DFT results

ZB InP, Sn–vacancy defect pair (Sn_{In}–V_{In}) / HSE06 (remark: Sn_In–v_In(0) can rearrange into a lower defect; Sn_In–v_In can rearrange into a lower defect; v_In(0) can rearrange into a lower defect; the host may rearrange around v_In(0); v_In can rearrange into a lower defect) / pairing energy for neutral pair from neutral constituents (isolated defects minus complex): 1.21 eV
Y2(CN2)3 in C2/m / r2SCAN / incompressibility: 109 GPa
SiO2 in C2, -2.4% biaxial strain in the (010) plane / SevenNet-0+D3(BJ) (machine-learned potential) / lowest zone-centre optic mode frequency (negative when imaginary): 34.25 1/cm
TiSi2C3 in P3m1, No. 156, on the lattice of TaSi2C3 / PBEsol / computed smallest direct gap: 1.168 eV
TlCeCuSe3 in Cmcm, No. 63 / r²SCAN+rVV10 / E_hull: 0.0 meV atom⁻¹ / E_coh: 4.32 eV atom⁻¹ / ρ: 6.86 g/cm3 / ΔE_f with SOC: -1.138 eV atom⁻¹
Be3AlH9 in Cc, No. 9 / r2SCAN / formation energy: -0.05 eV atom⁻¹
MnFeRuAs in F-43m / r2SCAN / shear modulus μ: 67.1 GPa / E: 179 GPa / ν: 0.33 / ρ: 9.26 g/cm3 / hydrostatic bulk modulus: 175 GPa / Ranganathan–Ostoja-Starzewski anisotropy index: 0.30
Hf2ZrO6 in P42/nmc, No. 137, (1 0 2) surface, against: GaN / HSE06, as a correction to r²SCAN (remark: about 0.6 eV more on a face of like energy) / surface ionization potential from the HSE06 hybrid functional: 7.61 eV / depth of the HSE06 conduction band minimum below the vacuum level: 1.57 eV